First-principles data

monoclinic BaN2 (#15) was studied in PBEsol, where its lowest ω_opt(Γ) (< 0 if imaginary) equals 89.06 1/cm.

Within r2SCAN, IrZn15 (P-6m2) is found to have a bulk resistivity times mean free path along the axis where the product is largest of 14.5 ×10⁻¹⁶ Ω m².

A disordered solid solution of Sr2V0.5Sn0.5O4 (#139) was studied in HSE06, where its computed E_gap equals 2.78 eV.

Within r2SCAN, rhombohedral BaPt(BO3)2 (#148) is found to have a modulus of rigidity (G) of 40.1 GPa, an E of 108 GPa, a Poisson's ratio of 0.35, a theoretical density of 5.97 g/cc, an inverse volume compressibility of 115 GPa and a universal anisotropy index (5G_V/GR + KV/KR − 6) of 2.2.

Within r2SCAN+rVV10, rhombohedral SrZrSb2 (#160) is found to have a V/N of 30.3 Å³/atom.

SrTiO3(110)/MgGeP2(110) was studied in r2SCAN+rVV10, where its work of separation W_sep equals 1.35 J/m², its shortest nearest-neighbor distance across the interface equals 1.91 Å and its interface dipole equals -1.71 eV.

monoclinic Cs4P2S9 (#15) was studied in r2SCAN+rVV10, where its hull distance equals 0.0 meV per atom, its cohesive energy equals 3.50 eV atom⁻¹ and its theoretical density equals 3.19 g/cc.

An ultrathin sheet of monoclinic MgSn4ZnO6 (#8) (2-layer slab) was studied in SevenNet-l3i5+D3(BJ) (machine-learned potential), where its cleavage energy Ecl equals 0.34 J/m².